Simulation summary

When TlCs2AsTe [C2/m] is calculated with DFT (r2SCAN), the volume of the conventional unit cell is 902.8 Å³, the number of formula units Z is 4 and the volume per atom is 45.14 Å³.